Crystal & Symmetry & Functional & Result \\
\hline
Cu3Pt2AlIr6S16 & I-42m & HSE06 & unit cell volume (112 atoms) 1958 Å³ \\
ordered Hf$_{0.5}$Ti$_{0.5}$C & C2/m & PBE & cell volume 182.9 Å³; number of atoms in the cell 16 \\
KSnAs & P6$_{3}$mc & LDA & unit cell volume (Z = 2) 176.3 Å³ \\
HgWO4 & C2/c & r²SCAN & conventional cell volume 328.1 Å³; number of atoms in the cell 24 \\
AgLaPd2Al2 & P-3m1 & PBEsol & unit-cell volume (6 atoms) 113.5 Å³; volume per atom 18.92 Å³ \\
ZrTiTa$_{2}$Si$_{2}$ & P4mm & PBEsol & volume of the conventional unit cell 102.1 Å³; number of formula units Z 1; volume per atom 17.02 Å³ \\
K$_{4}$Na$_{2}$PBi & P$\bar{6}$m2 & PBEsol & unit-cell volume (Z = 1) 273.0 Å³; volume per atom 34.13 Å³ \\
Y$_{4}$PdTe$_{4}$ & P$\bar{4}$3m & r²SCAN & unit cell volume (9 atoms) 251.9 Å³ \\